First-principles data

SrLa2YSe4 in P2/m
functional: r2SCAN+rVV10
elastic tensor component C46: 26.4 GPa